{"formula": "titanium nitride fluoride", "sg": "P4/nmm", "xc": "r2SCAN+D4", "density [g/cm3]": 4.46, "energy above the convex hull of competing phases [meV per atom]": 190}
{"formula": "ScCuAg", "sg": "P4/nmm", "xc": "r2SCAN", "density [g/cm3]": 7.16, "energy above the convex hull of competing phases [meV per atom]": 19, "E_coh [eV/atom]": 3.85, "DOS at the Fermi level [per eV per atom]": 0.34}
{"formula": "K3Te7", "sg": "Cmmm", "xc": "PBEsol", "density [g/cm3]": 4.38, "DOS at the Fermi level [per eV per atom]": 0.44}
{"formula": "AgBiSn3Te5", "sg": "R3m", "xc": "r2SCAN+rVV10", "density [g/cm3]": 7.06, "energy above the convex hull of competing phases [meV per atom]": 16, "E_coh [eV/atom]": 3.10}
{"formula": "FeOCl·2H2O", "sg": "Cmc2_1", "xc": "r2SCAN+rVV10", "density [g/cm3]": 2.57, "energy above the convex hull of competing phases [meV per atom]": 51, "E_coh [eV/atom]": 3.84}
{"formula": "thallium antimony disulfide", "sg": "P2_1/m", "xc": "r2SCAN+rVV10", "density [g/cm3]": 6.32, "E_coh [eV/atom]": 3.23, "experiment": "TlSbS2 (weissbergite, P-1): density 6.1 g/cm³ (X-ray)"}
{"formula": "Tb3Ta2B10", "sg": "C2/m", "case": "no spin", "xc": "PBE", "density [g/cm3]": 9.71, "DOS at the Fermi level [per eV per atom]": 0.14}
{"formula": "SrRhH2", "sg": "P4/mmm", "xc": "r2SCAN", "density [g/cm3]": 6.12, "energy above the convex hull of competing phases [meV per atom]": 28, "E_coh [eV/atom]": 3.53, "DOS at the Fermi level [per eV per atom]": 0.21}
{"formula": "NaHfRuH6", "sg": "R3", "xc": "r2SCAN", "density [g/cm3]": 6.82, "E_coh [eV/atom]": 3.38, "DOS at the Fermi level [per eV per atom]": 0.324}
{"formula": "CeMn4Al8", "sg": "I4/mmm", "xc": "r2SCAN", "density [g/cm3]": 4.65, "energy above the convex hull of competing phases [meV per atom]": -1, "E_coh [eV/atom]": 3.86, "DOS at the Fermi level [per eV per atom]": 0.47}
{"formula": "Cs2KRhF6", "sg": "Fm-3m", "xc": "r2SCAN+rVV10", "density [g/cm3]": 4.78, "energy above the convex hull of competing phases [meV per atom]": -55, "E_coh [eV/atom]": 4.07, "experiment": "density 4.59 g/cm³ (elpasolite, powder)"}
{"formula": "Na15Li2Te2", "sg": "I4/mmm", "case": "no spin", "xc": "PBE", "density [g/cm3]": 1.57, "E_coh [eV/atom]": 1.57, "DOS at the Fermi level [per eV per atom]": 0.36}
{"formula": "LiPt", "sg": "Pm-3m", "xc": "r2SCAN", "density [g/cm3]": 13.43, "E_coh [eV/atom]": 4.14, "DOS at the Fermi level [per eV per atom]": 0.329}
{"formula": "delafossite copper indium oxide", "sg": "R-3m", "xc": "r2SCAN", "density [g/cm3]": 6.39, "energy above the convex hull of competing phases [meV per atom]": 18, "E_coh [eV/atom]": 4.32}
{"formula": "CaPbSb2Br4", "sg": "P3m1", "xc": "r2SCAN+rVV10", "density [g/cm3]": 4.91, "energy above the convex hull of competing phases [meV per atom]": 48, "E_coh [eV/atom]": 3.31}
{"formula": "NbBC", "sg": "Cmcm", "xc": "r2SCAN", "density [g/cm3]": 6.77, "E_coh [eV/atom]": 7.11, "DOS at the Fermi level [per eV per atom]": 0.22}
{"formula": "WReO5(OH)", "sg": "Pm", "xc": "r2SCAN", "density [g/cm3]": 7.16, "energy above the convex hull of competing phases [meV per atom]": 37, "E_coh [eV/atom]": 5.71, "DOS at the Fermi level [per eV per atom]": 0.23}
{"formula": "FeMo2O4", "sg": "Cmcm", "xc": "r2SCAN+U", "density [g/cm3]": 6.60, "energy above the convex hull of competing phases [meV per atom]": 87}
{"formula": "L12 Fe3Ga", "xc": "r2SCAN", "density [g/cm3]": 8.16, "energy above the convex hull of competing phases [meV per atom]": -30, "E_coh [eV/atom]": 4.33, "DOS at the Fermi level [per eV per atom]": 0.39}
{"formula": "Tl3SbS3", "sg": "R3m", "xc": "r2SCAN", "density [g/cm3]": 6.80, "energy above the convex hull of competing phases [meV per atom]": 56, "E_coh [eV/atom]": 2.89}
{"formula": "LaI2", "sg": "I4/mmm", "xc": "r2SCAN+rVV10", "density [g/cm3]": 6.01, "energy above the convex hull of competing phases [meV per atom]": 9, "E_coh [eV/atom]": 4.02, "DOS at the Fermi level [per eV per atom]": 0.38}
{"formula": "CsHg2GaS4", "sg": "I-42m", "xc": "r2SCAN+rVV10", "density [g/cm3]": 5.93, "energy above the convex hull of competing phases [meV per atom]": 127, "E_coh [eV/atom]": 2.84}
{"formula": "LiYSe2", "sg": "Cm", "xc": "r2SCAN", "density [g/cm3]": 4.51, "energy above the convex hull of competing phases [meV per atom]": 16, "E_coh [eV/atom]": 4.63}
{"formula": "Cs3Na3Se4Cl2", "sg": "P-62m", "xc": "r2SCAN", "density [g/cm3]": 3.44, "energy above the convex hull of competing phases [meV per atom]": 91, "E_coh [eV/atom]": 2.86}
{"formula": "Hg4Cd6S9", "sg": "C2", "xc": "r2SCAN", "density [g/cm3]": 5.96, "energy above the convex hull of competing phases [meV per atom]": 23, "E_coh [eV/atom]": 2.40}
{"formula": "SnGe4Te5", "sg": "R3m", "xc": "r2SCAN+rVV10", "density [g/cm3]": 6.20, "E_coh [eV/atom]": 3.31}
{"formula": "ordered K0.5Na0.5Si", "sg": "C2/c", "xc": "r2SCAN", "density [g/cm3]": 1.70, "energy above the convex hull of competing phases [meV per atom]": -2, "E_coh [eV/atom]": 2.92}
{"formula": "YbBC", "sg": "P-6m2", "xc": "r2SCAN+rVV10", "density [g/cm3]": 10.80, "energy above the convex hull of competing phases [meV per atom]": 99, "E_coh [eV/atom]": 5.85, "DOS at the Fermi level [per eV per atom]": 0.48}
{"formula": "Na2AlCrO4", "sg": "P2/m", "xc": "r2SCAN+U", "density [g/cm3]": 4.01, "energy above the convex hull of competing phases [meV per atom]": 18}
{"formula": "LiIrZn2", "sg": "Fm-3m", "xc": "r2SCAN", "density [g/cm3]": 10.26, "E_coh [eV/atom]": 3.28, "DOS at the Fermi level [per eV per atom]": 0.26}
{"formula": "TiPtAs", "sg": "Pnma", "xc": "r2SCAN", "density [g/cm3]": 11.10, "energy above the convex hull of competing phases [meV per atom]": 181, "E_coh [eV/atom]": 5.17, "DOS at the Fermi level [per eV per atom]": 0.29}
{"formula": "fluorite europous fluoride", "xc": "r2SCAN", "density [g/cm3]": 6.44, "energy above the convex hull of competing phases [meV per atom]": -79, "E_coh [eV/atom]": 5.40, "experiment": "density 6.5 g/cm³ (cubic)"}